Calculated properties

Ca2O8Se3 (space group P-1), Li in an interstitial position (Li(i)) / r²SCAN with HSE06 band edges (remark: further charges may be stable) / PL FWHM (300 K, hole capture, initial charge 0) 0.78 eV
Li4FeAlO6 (space group C2) / r²SCAN+U / me* 10.00 m0
Ra2Cu3O4Br2 (space group I4/mmm) / r2SCAN / saturation magnetization 0.042 T / spin polarization at the Fermi level 51 %
NbO7Sb3 (space group P-1) / r2SCAN / ion-clamped dielectric constant (r²SCAN) 4.68